DFT results

Zr3SnO in Pm-3m / PBEsol+U / volume of the conventional unit cell 88.28 Å³ / number of atoms in the cell 5
TcOF2 in Pnna / r²SCAN / volume of the conventional unit cell 225.6 Å³ / number of atoms in the cell 16
LiZnN in F-43m / GGA-PBEsol / volume of the conventional unit cell 114.0 Å³ / number of atoms in the cell 12
Y2Mg10CuSi in P4/nmm / r²SCAN / volume of the conventional unit cell (Z = 2) 618.0 Å³
Cu2GeO3 in Cc / r²SCAN / volume of the conventional unit cell 298.2 Å³ / number of atoms in the cell 24
LaCo2SiP in I4mm / MACE-MPA-0 (machine-learned potential) / volume of the conventional unit cell (10 atoms) 156.8 Å³ / volume per atom 15.68 Å³
CsHI2 in I4/mcm / r²SCAN / volume of the conventional unit cell (Z = 4) 686.6 Å³ / volume per atom 42.91 Å³
PtTe in P63/mmc / SevenNet-0 (machine-learned potential) / volume of the conventional unit cell (Z = 2) 89.39 Å³
HfWO5 in Pmma / GGA-PBE / volume of the conventional unit cell (Z = 2) 177.4 Å³
B2 HfRu in Pm-3m / SCAN / volume of the conventional unit cell (2 atoms) 33.04 Å³
TlLa8Ga15O36 in Pm / r2SCANh / volume of the conventional unit cell (60 atoms) 805.2 Å³
Ti2FeIr2PdTl2 in P-4m2 / HSE / volume of the conventional unit cell 125.5 Å³ / number of atoms in the cell 8 / volume per atom 15.68 Å³
MgBeHg2Te4 in P3m1 / r²SCAN / volume of the conventional unit cell 255.1 Å³ / number of formula units Z 1
Mg12InGa6 in R-3 / r²SCAN / volume of the conventional unit cell (hexagonal axes, 57 atoms) 1139 Å³
MgZnGeO4 in Cmc21 / GGA-PBEsol / volume of the conventional unit cell (28 atoms) 268.5 Å³ / volume per atom 9.588 Å³
CaTiF6 in Fm-3m / r²SCAN / volume of the conventional unit cell (32 atoms) 559.7 Å³
Cs2C2O4 in P21/c / r2SCAN+rVV10 / volume of the conventional unit cell (Z = 4) 596.8 Å³ / volume per atom 18.65 Å³
ScMoV4 in F-43m / OFR2 / volume of the conventional unit cell (24 atoms) 357.9 Å³
Ag8In in I4/mmm / r²SCAN / volume of the conventional unit cell (18 atoms) 320.2 Å³
C22H24O16Pr2 in P-1 / r2SCAN+rVV10 / volume of the conventional unit cell (Z = 1) 647.7 Å³ / volume per atom 10.12 Å³
VAlCSi in R3m / GGA-PBE / volume of the conventional unit cell (hexagonal axes) 143.6 Å³ / number of formula units Z 3 / volume per atom 11.96 Å³
MgHgF4 in Cmmm / LDA / volume of the conventional unit cell 158.0 Å³ / number of formula units Z 2 / volume per atom 13.16 Å³
LuIr3B2 in P6/mmm / HSE / volume of the conventional unit cell 78.35 Å³ / number of formula units Z 1
AgYGaSn in Pmmm / GGA-PBEsol / volume of the conventional unit cell 83.02 Å³ / number of atoms in the cell 4